r²SCAN gives BeLiKF4 [#173] a density of 2.32 g/cm^3, a decomposition energy (negative if stable) of -1 meV per atom and an energy of cohesion of 4.72 eV per atom.
r²SCAN predicts that B2 ScPt [Pm-3m] has a density of 11.25 g/cm^3, an energy of cohesion of 6.16 eV per atom and a N(EF) of 0.54 per eV per atom.
r²SCAN gives Li9Pd2 [C2/m] a density of 2.63 g/cm^3, a decomposition energy (negative if stable) of 13 meV per atom, an energy of cohesion of 2.22 eV per atom and a N(EF) of 0.30 per eV per atom.
r²SCAN gives CoFe2MnB4 [#44] a density of 6.94 g/cm^3, an energy of cohesion of 5.57 eV per atom and a N(EF) of 0.321 per eV per atom.
r²SCAN predicts that AgSbP2Se6 [#148] has a density of 4.74 g/cm^3, a decomposition energy (negative if stable) of -12 meV per atom and an energy of cohesion of 2.93 eV per atom.
GGA-PBE predicts that Co2Nb2TaSi3 [#63] has a density of 8.47 g/cm^3, an energy of cohesion of 6.42 eV per atom and a N(EF) of 0.66 per eV per atom.
GGA-PBE gives CrB-type PtTh a density of 14.27 g/cm^3, a decomposition energy (negative if stable) of -116 meV per atom, an energy of cohesion of 7.12 eV per atom and a N(EF) of 0.67 per eV per atom.
r2SCAN+U predicts that CrPdF6 [#2] has a density of 4.72 g/cm^3.
r2SCAN+U predicts that Mn2KO4 [#15] has a density of 4.11 g/cm^3.
r²SCAN gives cubic TcSrO3 a density of 6.24 g/cm^3 and an energy of cohesion of 5.73 eV per atom.
r²SCAN predicts that CuIn3P2Te2 [P-4m2] has a density of 5.39 g/cm^3, a decomposition energy (negative if stable) of 12 meV per atom and an energy of cohesion of 3.16 eV per atom.
r2SCAN+rVV10 predicts that EuPbO2Cl [#63] has a density of 7.60 g/cm^3, a decomposition energy (negative if stable) of 62 meV per atom, an energy of cohesion of 4.77 eV per atom and a N(EF) of 0.27 per eV per atom.